| compound | symmetry | case | functional | remark | result |
|---|---|---|---|---|---|
| Pb3ZnS2Te2 | R3m, no. 160 | - | PBEsol | - | theoretical band gap 0.65 eV |
| V2AlN | P63/mmc | - | r2SCAN | - | reflectance (450 nm) 50 %; reflectance (550 nm) 47 %; reflectance (633 nm) 50 %; reflectance (650 nm) 51 % |
| Lu4GeSe3 | I4/mmm | - | r2SCAN | - | magnetic moment 0.00 μB per atom |
| NaMn2CrCl8 | P2/m, no. 10 | - | r2SCAN+U | - | electron density of states mass 1.4 m_e; effective density of conduction states at 300 K 4e+19 per cm³; distance to the next conduction band of its spin 0.53 eV; distance to the conduction bottom of the other spin 1.65 eV; hole mass 2.5 m_e; hole density of states mass 3.3 m_e |
| MgZn6Mn12O24 | P1, no. 1 | - | r2SCAN+U | - | electron effective mass 4.30 electron masses |
| Tb2Pd5Ge2 | C2/m, no. 12 | - | r2SCAN | - | volume 18.1 Å³ per atom |
| CrGe2 | Pnma | (001) surface, 12.3 Å film | PBEsol+DMFT | - | largest lasting moment of a d shell in the paramagnet 3.365 μB; largest instantaneous moment of a d shell 3.627 μB |
| La3RhAl3Sn2 | P31m | In substituting for Sn, 1 in 6 | SOGGA | - | density of states within about 0.4 eV of the Fermi level 0.519 states/eV per atom |
| ordered Cd0.5Zn0.5S | Pmc21, no. 26 | Li_Cd | HSE06 | further charges may be stable | transition level above valence band (+1/-1) 0.29 eV; transition level below conduction band (+1/-1) 2.32 eV |
| Co2TiSi | Fm-3m, no. 225 | - | r2SCAN | - | plasma frequency 2.99 eV; rms Fermi velocity 4.48 ×10⁵ m/s; resistivity times mean free path 25.0 ×10⁻¹⁶ Ω m²; spin polarisation of current 100 % |
| InNpCl5 | C2/c, no. 15 | - | r2SCAN+rVV10 shifted to the HSE06 gap | - | theoretical onset above band gap 0.14 eV; onset of direct absorption at 10 per μm 4.03 eV; direct absorption at 589 nm 0.00 per μm; efficiency of an ideal solar cell 0.5 μm thick by direct absorption 9.7 % |
| L11 AuCu | - | - | PBEsol | - | density of states within about 0.2 eV of the Fermi level 0.310 states/eV per atom; mean Fermi velocity 11.04 10⁵ m/s |
| In2Au4PBi | I4/mmm | - | PET-OMat-S (machine-learned potential) | - | lowest optical phonon at the zone centre (negative if imaginary) -68.04 cm⁻¹ |
| glassy HfSiOxNy (Hf:Si = 62:38, O:N = 50:50) | - | - | r2SCAN+rVV10 | a learned potential made the glass | density 7.36 g/cm³ |
| Y6RhBi2 | P-62m, no. 189 | - | r2SCAN+rVV10 | - | states at the Fermi level per eV per atom of its element (Y 4d) 0.61; states at the Fermi level per eV per atom of its element (Rh 4d) 0.19; states at the Fermi level per eV per atom of its element (Bi 6s) 0.013; states at the Fermi level per eV per atom of its element (Bi 6p) 0.071 |
| ordered In0.5Ga1.5S3 | C2/m, no. 12 | - | r2SCAN+rVV10 | - | density 3.98 g/cm³; energy above competing phases 29 meV/atom; cohesive energy 3.80 eV/atom |
| SrAu2Sb2 | P4/nmm | - | r2SCAN+rVV10 | - | interband ε2 (0.5 eV) 31; interband ε2 (0.75 eV) 26; interband ε2 (1 eV) 14; interband ε2 (1.25 eV) 12; interband ε2 (1.5 eV) 13; interband ε2 (2 eV) 17 |
| SnAgGe | F-43m, no. 216 | same cell size and shape as SnPtGe | HSE12s | - | density of states within about 0.2 eV of the Fermi level 0.479 states/eV per atom |
| SrScPuO6 | P-31c, no. 163 | - | r2SCAN | - | volume 15.2 Å³ per atom |
| CsCu2F4 | C2/c, no. 15 | - | r2SCAN+U | - | volume 16.9 Å³ per atom |
| Ga4SnSb2Se | I-42m, no. 121 | - | G0W0 with spin-orbit coupling | - | theoretical band gap 0.48 eV |
| Y8NTe4S3 | R-3m | - | r2SCAN | - | states at Fermi level with spin-orbit coupling 0.26 per eV per atom |
| SrCaGeS4 | P21/m, no. 11 | - | HSE06 | - | theoretical band gap 3.39 eV |
| Ga4GeO8(001) [C2/m]/TiO2(100) [P42/mnm] interface | - | - | r2SCAN+rVV10 | - | work of separation 1.25 J/m²; shortest distance across 1.89 Å; interface dipole 0.409 eV |